{"formula": "MgPbSn2Te4", "sg": "P2/m", "case": "+1.5% biaxial strain in the (001) plane", "xc": "DFT-r2SCAN", "minimum optical phonon frequency ω_min at the Γ point (imaginary modes negative) [1/cm]": -29.51}
{"formula": "AgHg2InS4", "sg": "No. 121", "case": "+1% uniaxial strain along [001]", "xc": "DFT-PBEsol", "minimum optical phonon frequency ω_min at the Γ point (imaginary modes negative) [1/cm]": 30.32}
{"formula": "ordered In0.125Al0.875N(0 2 1) slab", "sg": "No. 8", "xc": "r2SCAN+rVV10", "specific surface energy [J m-2]": 2.4}
{"formula": "AgAuFePd", "sg": "No. 99", "xc": "DFT-r2SCAN", "remark": "metallic, and in good metals electrons carry most of the heat", "K/G": 3.42, "compressional wave velocity [km s⁻¹]": 4.01, "shear sound velocity [km s⁻¹]": 1.84, "Debye-averaged speed of sound [km s⁻¹]": 2.07, "θ_Debye [K]": 247, "amorphous limit of the lattice thermal conductivity [W m⁻¹ K⁻¹]": 0.69}